Calculated properties

formula  symmetry  theory  magnetic moment per formula unit [μB]
Bi2O3  P-43n  DFT-r2SCAN  0.00